DFT results

Zn2GeF8 (space group C2/m) was studied in r2SCAN meta-GGA, where its average phonon frequency of the Zn atoms equals 178 cm^-1, its average phonon frequency of the Ge atoms equals 314 cm^-1 and its average phonon frequency of the F atoms equals 326 cm^-1.
Within r2SCAN meta-GGA, MgHfAuZn (space group F-43m) is found to have a cell volume per atom of 18 Å³/atom.
U3O8(OH)2 (space group P-1) was studied in r2SCAN meta-GGA, where its rms atomic displacement of uranium per Cartesian direction at 298 K equals 0.082 angstrom, its rms atomic displacement of oxygen per Cartesian direction at 298 K equals 0.118 angstrom and its rms atomic displacement of hydrogen per Cartesian direction at 298 K equals 0.200 angstrom.
Y4HfN5 (space group I4) was studied in r2SCAN meta-GGA, where its zz component of the Y electric-field-gradient tensor in its principal axis system equals 4.09 ×10²¹ V/m², its η of the EFG at Y equals 0.20, its zz component of the Hf electric-field-gradient tensor in its principal axis system equals 22.8 ×10²¹ V/m², its η of the EFG at Hf equals 0.00, its unsigned quadrupole coupling constant (QCC) of Hf equals 1855 MHz and its max. NQR freq. (Hf) equals 398 MHz.
MgCd2O3 (space group Cmc21) was studied in r2SCAN meta-GGA, where its largest linear electro-optic coefficient equals 4.48 pm/V, its maximum n³r equals 40.3 pm/V and its largest electro-optic n³r normalised to the permittivity along the field equals 4.07 pm/V.
Zr3Rh4Sn (space group Pm) was studied in r2SCAN meta-GGA, where its unscreened Drude plasma energy equals 2.62 eV, its unscreened plasma energy (minimum over polarisation directions) equals 2.39 eV, its lowest plasmon frequency equals 13.34 eV, its solar absorptance α_s (opaque) equals 44 %, its T_lum (film thickness 10 nm) equals 20 % and its spectral extent of optical hyperbolicity equals 0.00 eV.
Y3Mn2Fe7 (space group R-3m) was studied in r2SCAN meta-GGA, where its net magnetic moment μ equals 1.8 μ_B/atom.
Fddd TiSi2(001) on Cmcm Pd3Te2(010) was studied in r²SCAN+rVV10, where its interfacial work of separation equals 2.69 J/m^2, its shortest interatomic distance across the interface equals 2.29 angstrom and its work function difference (TiSi2 minus Pd3Te2) equals -0.793 eV.
Within r2SCAN meta-GGA, Ca4InO5 (space group I4/m) is found to have a net magnetic moment μ of 0.0 μ_B/atom.
TaNb3As4O4 (space group Cm) was studied in MACE-MPA-0 (machine-learned potential) (remark: without LO-TO splitting), where its highest phonon wavenumber at q = 0 (without LO–TO splitting) equals 634 cm^-1.
Within r2SCAN meta-GGA, LiHgAl3Si3O12 (space group P63) is found to have a heat of formation of -2.8 eV per atom.
Within r²SCAN+rVV10, PdAgTl (space group P63/mmc) is found to have a heat of formation of -0.1 eV per atom.
Within DFT (PBEsol), the LaCoGeN (1 0 0) surface (space group P4/nmm) (thickness t = 3.8 Å) is found to have a net magnetic moment μ of 0.2 μ_B/atom.
TaHf2S2Se4 (space group P3m1) was studied in optB88-vdW, where its electronic density of states near the Fermi level (within about 0.2 eV) equals 0.318 states/eV per atom.
Within r2SCAN meta-GGA, Mg6Sn2N (space group Fm-3m) is found to have an absorption cross section per particle volume (C_abs/V) for a small sphere immersed in water, 400 to 700 nm of 9.8 μm²/μm³ and an absorption cross section per particle volume (C_abs/V) for a small sphere immersed in water, 700 to 1350 nm of 3.7 μm²/μm³.
ZnNi2O4 (space group Cm) was studied in r²SCAN+U, where its effective density of states at the valence band edge at room temperature equals 1.1e+20 per cm³, its separation of the two highest valence bands in the VBM spin channel equals 0.00 eV and its splitting between the highest spin-up and highest spin-down valence states equals 0.43 eV.